DFT results

Within r2SCAN with HSE06 band edges, N on S's site in AgAlP2S6 in Fdd2 (site 16b at 0.02 0.24 0.5) is found to have a number of unpaired electrons in the +1 charge state of 0.00, a number of unpaired electrons in the 0 charge state of 1 and a number of unpaired electrons in the -1 charge state of 0.00.
Within r2SCAN with HSE06 band edges, O on the F site in YOF in Pnma is found to have a number of unpaired electrons in the 0 charge state of 1 and a number of unpaired electrons in the -1 charge state of 0.00.
Sn substituting for Bi in orthorhombic BiVO4 (optimal growth conditions for forming the defect) was studied in r2SCAN with HSE06 band edges, where its formation energy E_f of the defect with charge -1 for a Fermi level at the top of the valence band equals 3.77 eV.
ordered ScTe0.5S0.5 in P63/mmc was studied in r2SCAN, where its real relative permittivity (n² − k²) at 633 nm equals 2.0 and its optical dielectric constant (imaginary part, 633 nm) equals 13.
Within r2SCAN with HSE06 band edges, a Ca monovacancy in CaAgP in P-62m (optimal growth conditions for forming the defect) is found to have a formation energy E_f of the defect with charge 0 for a Fermi level at the top of the valence band of 1.12 eV, a formation energy E_f of the defect with charge -1 for a Fermi level at the top of the valence band of 1.14 eV and a formation energy E_f of the defect with charge -2 for a Fermi level at the top of the valence band of 1.23 eV.
YHfCo2 in P4/mmm was studied in r2SCAN (remark: metallic, and in good metals electrons carry most of the heat), where its Pugh ratio (K/G) equals 1.67, its vl equals 4.68 km/s, its vt equals 2.70 km/s, its Debye velocity equals 3.00 km/s, its ΘD equals 344 K and its theoretical minimum κL equals 0.83 W m⁻¹ K⁻¹.
Within r2SCAN+SOC, Cu2ZnSiSe2S2 in Fmm2 is found to have an undoped Seebeck coefficient at 900 K in the density-of-states scattering model of -655 μV K⁻¹.
Within r2SCAN+rVV10 with HSE06 band edges, P21/m HfSe3(101) on F-43m AlAs(100) is found to have a valence-band offset (HfSe3 minus AlAs) of 0.58 eV and a conduction-band offset (HfSe3 minus AlAs) of -0.58 eV.
K3Ta2As in Cmcm was studied in r2SCAN, where its calculated density equals 3.25 g/cm³, its E_hull (compound itself excluded from the hull) equals 54 meV/atom, its crystal binding energy relative to isolated atoms equals 3.82 eV atom⁻¹ and its total density of states (TDOS) at EF equals 0.45 per eV per atom.
KCuThSeS2 in Cmcm was studied in HSE06, where its calculated electronic band gap equals 2.8 eV.
Within r2SCAN, ordered Hf0.5Zr1.5C in P-3m1 is found to have a bulk elastic modulus of 124 GPa.
EuEr2S4 in Pnma was studied in r2SCAN (remark: 4f levels left out), where its calculated direct band gap equals 0.18 eV.
C12H12N2O3 in P-1 was studied in r2SCAN+rVV10, where its electron effective mass m* equals 22.00 m_0.
C7H16N8O4S2 in C2 was studied in r2SCAN+rVV10, where its convex hull distance ΔE_hull equals 68 meV/atom, its crystal binding energy relative to isolated atoms equals 4.41 eV atom⁻¹ and its calculated density equals 1.65 g/cm³.
Cu3NbS4 in I-42m (lattice fixed to that of Cu3NbSe4) was studied in PBEsol, where its Hill shear modulus equals 22.16 GPa, its Young's modulus E in the Hill approximation equals 55.29 GPa, its elastic modulus C11 equals 60.83 GPa, its elastic modulus C12 equals 24.21 GPa and its elastic modulus C13 equals 24.44 GPa.
Si substituting for Y adjacent to Al substituting for Y in bixbyite Y2O3 was studied in HSE06 (remark: the host may rearrange around Al_Y–Si_Y(+3)), where its (3+/2+) charge transition level above the VBM equals 0.54 eV and its (3+/2+) charge transition level below the CBM equals 5.12 eV.